We ran B1WC on 2H delafossite copper gallium oxide (remark: doubtful: it includes the strain energy of another functional's geometry) and found that its energy relative to the R-3m structure is 0.36 meV/atom.